| crystal | symmetry | system | functional | remark | calculated band-gap energy [eV] | lab value |
|---|---|---|---|---|---|---|
| NaCrSe2 (sodium chromium selenide) | R-3m, No. 166 | - | HSE | - | 1.43 | - |
| HfSnPtSe6 (hafnium tin platinum selenide) | P312, No. 149 | - | r²SCANh | - | 1.45 | - |
| RbInSe (rubidium indium selenide) | Cmcm, No. 63 | - | HSE | - | 0.33 | - |
| Zr3NbCN3 | Amm2 | - | LAK | - | 0.00 | - |
| Ba2RuCdO6 (barium ruthenium cadmium oxide) | Fm-3m, No. 225 | - | r²SCAN | - | 0.00 | - |
| rubidium chlorochromate (RbCrO3Cl) | P2_1/c, No. 14 | - | HSE | - | 4.39 | - |
| calcium nitride fluoride (Ca2NF) | I4_1/amd, No. 141 | - | HSE | - | 2.82 | - |
| CaMg15W8O40 (calcium magnesium tungsten oxide) | Cm, No. 8 | - | r²SCANh | - | 3.77 | - |
| CdZn3Ge2O8 | R-3m, No. 166 | - | r²SCAN | - | 1.82 | - |
| Hf2Al intermetallic | I4/mmm, No. 139 | - | GGA-PBEsol | - | 0.00 | - |
| Rb2KPaF8 (rubidium potassium protactinium fluoride) | I-4m2, No. 119 | - | HSE | - | 6.78 | - |
| Ag2SnSe3 (silver tin selenide) | Cmc2_1, No. 36 | - | PBE0 | - | 1.38 | Ag2SnSe3 (phase not stated): band gap 0.84 eV (77 K, photoelectric gap, photoconductivity) |
| CsCl-type IrAl | - | +1.5% [001] uniaxial strain, lateral dimensions fixed | HSE | - | 0.00 | - |
| zinc-blende GaSb | F-43m | - | HSE06, corrected for spin-orbit coupling | - | 0.50 | band gap 0.72 eV (sphalerite) |
| Y2Sc2Ge2N | I4/mmm, No. 139 | - | HSE | - | 0.00 | - |
| In2Sb2STe5 | - | isolated sheet | r²SCAN | doubtful: the gap is so narrow that the bands may be crossed or inverted | 0.11 | - |